Calculated properties

With DFT-r2SCAN, we obtain for monoclinic intermetallic La₃CoRu [No. 11] a magnetic ordering temperature in the mean-field approximation of 833 K and a Curie-Weiss temperature θ_CW of 819 K.
With DFT-HSE06, we obtain for the (10-11) surface of BaMg2Bi2 [P-3m1] (ending in Mg over Bi, from the bulk band edges) a surface electron affinity of 2.68 eV.